First-principles data

| compound | symmetry | method | result |
|---|---|---|---|
| PdCu₄Ag | F4̄3m, no. 216 | PBEsol | unit cell volume (Z = 4) 308.6 Å³ |
| Ta₂P₃ | P6̄m2, no. 187 | PET-MAD-S 1.6 (machine-learned potential) | unit cell volume 83.97 Å³; number of atoms in the cell 5 |